Computed values

rVV10 predicts that monoclinic Hf2TiS6 (#12) has a volume of the unit cell (18 atoms) of 391.2 Å³.